Within r2SCAN, Cu<sub>8</sub>Bi in Pmma is found to have a conventional cell volume of 1013 Å³ and a number of atoms in the cell of 72. α-Sr<sub>2</sub>VO<sub>4</sub> in I4/mmm was studied in PBEsol, where its unit-cell volume (Z = 2) equals 180.3 Å³ and its volume per atom equals 12.88 Å³. ScGa<sub>2</sub>AlN<sub>4</sub> in P3m1 was studied in PBE, where its unit cell volume equals 97.52 Å³ and its number of formula units Z equals 1. Within HSE06, SrYMg<sub>4</sub>Pt<sub>2</sub> in Pm is found to have a volume of the conventional unit cell of 185.4 Å³ and a number of formula units Z of 1. InGa2B2As5 in R3m was studied in r2SCAN, where its unit cell volume (hexagonal axes) equals 604.7 Å³ and its number of formula units Z equals 3. Within r2SCAN, Mn<sub>14</sub>FeGa in Cmmm is found to have a volume of the conventional unit cell of 456.3 Å³ and a number of formula units Z of 2. CoNi2CuAl4 in R-3m was studied in r2SCAN, where its unit cell volume (hexagonal axes) equals 287.0 Å³ and its number of atoms in the cell equals 24. Within SevenNet-l3i5 (machine-learned potential), IrInO<sub>4</sub> in I4<sub>1</sub>md is found to have a cell volume of 293.0 Å³ and a number of formula units Z of 4. BiCd<sub>2</sub>O<sub>2</sub>(AsO<sub>4</sub>) in Cmc2<sub>1</sub> was studied in r2SCAN, where its cell volume V (40 atoms) equals 566.0 Å³. HfAgSn<sub>2</sub> in P4/mmm was studied in PBEsol, where its unit cell volume equals 82.66 Å³ and its number of atoms in the cell equals 4. Within r2SCAN, La<sub>3</sub>AgAl<sub>3</sub> in C2/m is found to have a cell volume (28 atoms) of 729.1 Å³ and a volume per atom of 26.04 Å³. AlGaZnO<sub>4</sub> in R3m was studied in SevenNet-l3i5 (machine-learned potential), where its unit cell volume (hexagonal axes) equals 223.7 Å³ and its number of formula units Z equals 3. Ta<sub>2</sub>VRu<sub>3</sub> in Pmma was studied in r2SCAN, where its unit cell volume equals 179.6 Å³ and its number of atoms in the cell equals 12. Within r2SCAN+rVV10, Sr<sub>3</sub>ZnO in Pm-3m is found to have a cell volume V (5 atoms) of 135.3 Å³. K2ZnGeTe4 in I-42m was studied in r2SCAN, where its cell volume V (Z = 2) equals 521.1 Å³ and its volume per atom equals 32.57 Å³. Cd3S2F2 in P42/nmc was studied in r2SCAN+rVV10, where its unit-cell volume (Z = 2) equals 278.6 Å³ and its volume per atom equals 19.90 Å³. NiZnSi in P4/nmm was studied in r2SCAN, where its unit cell volume (6 atoms) equals 82.44 Å³. Cu2InAlSe4 in Fmm2 was studied in PBEsol, where its conventional cell volume equals 725.0 Å³, its number of atoms in the cell equals 32 and its volume per atom equals 22.66 Å³. Within LDA, Cd<sub>3</sub>GeTe<sub>4</sub> in Pm-3m is found to have a cell volume V (Z = 1) of 208.1 Å³ and a volume per atom of 26.02 Å³. Within r2SCAN, MgHfZnCd in I4/mmm is found to have a cell volume of 608.7 Å³ and a number of atoms in the cell of 32. Within r2SCAN, ordered Ge<sub>0.75</sub>Sn<sub>0.25</sub>Te in I-42m (remark: doubtful: it relaxed to a cell whose proportions differ from the given one's by over 8%) is found to have a unit-cell volume of 510.0 Å³ and a number of atoms in the cell of 16. Within BLYP, YCd5 in F-43m is found to have a volume of the conventional unit cell (Z = 4) of 630.0 Å³ and a volume per atom of 26.25 Å³. Within r2SCAN+rVV10, Na<sub>2</sub>AcPaSe<sub>4</sub> in P2/m is found to have a cell volume of 224.0 Å³ and a number of formula units Z of 1. A15 Cr<sub>3</sub>Pt was studied in r2SCAN, where its volume of the unit cell (Z = 2) equals 99.21 Å³.